Computed values

Task: estimate the r2SCAN meta-GGA result for LaZn₃ [Cmcm].
Answer: imaginary part of the interband dielectric function at 0.5 eV 59, imaginary part of the interband dielectric function at 0.75 eV 45, imaginary part of the interband dielectric function at 1 eV 42, imaginary part of the interband dielectric function at 1.25 eV 31, imaginary part of the interband dielectric function at 1.5 eV 28 and imaginary part of the interband dielectric function at 2 eV 28

Task: estimate the r2SCAN meta-GGA result for ScTaN₂ [P6₃/mmc].
Answer: imaginary part of the interband dielectric function at 0.5 eV 4.1, imaginary part of the interband dielectric function at 0.75 eV 3.8, imaginary part of the interband dielectric function at 1 eV 3.6, imaginary part of the interband dielectric function at 1.25 eV 4.5, imaginary part of the interband dielectric function at 1.5 eV 12 and imaginary part of the interband dielectric function at 2 eV 15

Task: estimate the r2SCAN meta-GGA result for SrMg3Pd2 [P6/mmm].
Answer: imaginary part of the interband dielectric function at 3 eV 5.5 and imaginary part of the interband dielectric function at 5 eV 2.7

Q: What does r²SCAN+rVV10 give for Ba₂InBiSb [P2₁/m]?
A: The imaginary part of the interband dielectric function at 0.5 eV is 8.2, the imaginary part of the interband dielectric function at 0.75 eV is 6.8, the imaginary part of the interband dielectric function at 1 eV is 3.6, the imaginary part of the interband dielectric function at 1.25 eV is 4.4, the imaginary part of the interband dielectric function at 1.5 eV is 6.1 and the imaginary part of the interband dielectric function at 2 eV is 10.

Q: What does r2SCAN meta-GGA give for Ca₂RhGa [P2₁/m]?
A: The imaginary part of the interband dielectric function at 3 eV is 7.8 and the imaginary part of the interband dielectric function at 5 eV is 2.7.

Task: estimate the r²SCAN+rVV10 result for HgIn2Bi [Fm-3m].
Answer: imaginary part of the interband dielectric function at 0.5 eV 101, imaginary part of the interband dielectric function at 0.75 eV 41, imaginary part of the interband dielectric function at 1 eV 17, imaginary part of the interband dielectric function at 1.25 eV 15, imaginary part of the interband dielectric function at 1.5 eV 20 and imaginary part of the interband dielectric function at 2 eV 49

Q: What does r²SCAN+rVV10 give for Nb₂Se₃ [C2/m]?
A: The imaginary part of the interband dielectric function at 3 eV is 8.1 and the imaginary part of the interband dielectric function at 5 eV is 10.

Task: estimate the r2SCAN meta-GGA result for Ca₃PtIn₃Sn₂ [P6̄2m].
Answer: imaginary part of the interband dielectric function at 0.5 eV 8.6, imaginary part of the interband dielectric function at 0.75 eV 16, imaginary part of the interband dielectric function at 1 eV 21, imaginary part of the interband dielectric function at 1.25 eV 32, imaginary part of the interband dielectric function at 1.5 eV 34 and imaginary part of the interband dielectric function at 2 eV 26

Q: What does r2SCAN meta-GGA give for BaCuGa₃ [Cmcm]?
A: The imaginary part of the interband dielectric function at 0.5 eV is 52, the imaginary part of the interband dielectric function at 0.75 eV is 47, the imaginary part of the interband dielectric function at 1 eV is 33, the imaginary part of the interband dielectric function at 1.25 eV is 27, the imaginary part of the interband dielectric function at 1.5 eV is 23 and the imaginary part of the interband dielectric function at 2 eV is 14.

Q: What does r2SCAN meta-GGA give for Nb5Cr4Mn [P4/mmm]?
A: The imaginary part of the interband dielectric function at 3 eV is 28 and the imaginary part of the interband dielectric function at 5 eV is 17.

Task: estimate the r2SCAN meta-GGA result for BaLaN₄ [C2].
Answer: imaginary part of the interband dielectric function at 3 eV 7.0 and imaginary part of the interband dielectric function at 5 eV 2.5

Q: What does r2SCAN meta-GGA give for Y₂MgAu₃Ga₄ [P4̄m2]?
A: The imaginary part of the interband dielectric function at 3 eV is 13 and the imaginary part of the interband dielectric function at 5 eV is 6.4.

Q: What does r2SCAN meta-GGA give for Nb₂PtAl [P4/mmm]?
A: The imaginary part of the interband dielectric function at 3 eV is 11 and the imaginary part of the interband dielectric function at 5 eV is 9.0.

Task: estimate the r2SCAN meta-GGA result for LaCu₆ [P2₁/c].
Answer: imaginary part of the interband dielectric function at 0.5 eV 108, imaginary part of the interband dielectric function at 0.75 eV 71, imaginary part of the interband dielectric function at 1 eV 48, imaginary part of the interband dielectric function at 1.25 eV 31, imaginary part of the interband dielectric function at 1.5 eV 24 and imaginary part of the interband dielectric function at 2 eV 16

Task: estimate the r2SCAN meta-GGA result for Ba₂Pd₄Zn₃Ga [P4̄m2].
Answer: imaginary part of the interband dielectric function at 0.5 eV 87, imaginary part of the interband dielectric function at 0.75 eV 48, imaginary part of the interband dielectric function at 1 eV 34, imaginary part of the interband dielectric function at 1.25 eV 26, imaginary part of the interband dielectric function at 1.5 eV 21 and imaginary part of the interband dielectric function at 2 eV 14

Task: estimate the r2SCAN meta-GGA result for Ca6As3O2 [I4/mmm].
Answer: imaginary part of the interband dielectric function at 0.5 eV 19, imaginary part of the interband dielectric function at 0.75 eV 7.6, imaginary part of the interband dielectric function at 1 eV 4.2, imaginary part of the interband dielectric function at 1.25 eV 1.9, imaginary part of the interband dielectric function at 1.5 eV 0.55 and imaginary part of the interband dielectric function at 2 eV 0.12

Task: estimate the r²SCAN+U result for CaFeO₃ [Pnma].
Answer: imaginary part of the interband dielectric function at 3 eV 8.2 and imaginary part of the interband dielectric function at 5 eV 1.2

Task: estimate the r2SCAN meta-GGA result for ZrCu4Al8 [I4/mmm].
Answer: imaginary part of the interband dielectric function at 0.5 eV 97, imaginary part of the interband dielectric function at 0.75 eV 73, imaginary part of the interband dielectric function at 1 eV 52, imaginary part of the interband dielectric function at 1.25 eV 45, imaginary part of the interband dielectric function at 1.5 eV 34 and imaginary part of the interband dielectric function at 2 eV 29

Task: estimate the r2SCAN meta-GGA result for Sr₂PdGa₅ [Cmcm].
Answer: imaginary part of the interband dielectric function at 3 eV 13 and imaginary part of the interband dielectric function at 5 eV 5.2

Q: What does r2SCAN meta-GGA give for MgCuAl4 [Cmcm]?
A: The imaginary part of the interband dielectric function at 3 eV is 14 and the imaginary part of the interband dielectric function at 5 eV is 2.9.

Q: What does r2SCAN meta-GGA give for Sc₆MnAl₂ [P6̄2m]?
A: The imaginary part of the interband dielectric function at 3 eV is 10 and the imaginary part of the interband dielectric function at 5 eV is 5.1.

Task: estimate the r²SCAN+rVV10 result for KHgSb [P6₃/mmc].
Answer: imaginary part of the interband dielectric function at 3 eV 15 and imaginary part of the interband dielectric function at 5 eV 3.3

Q: What does r2SCAN meta-GGA give for ZrTaRh₂ [Amm2]?
A: The imaginary part of the interband dielectric function at 3 eV is 18 and the imaginary part of the interband dielectric function at 5 eV is 15.

Task: estimate the r2SCAN meta-GGA result for MgAg₂In₂ [P3̄m1].
Answer: imaginary part of the interband dielectric function at 3 eV 12 and imaginary part of the interband dielectric function at 5 eV 2.2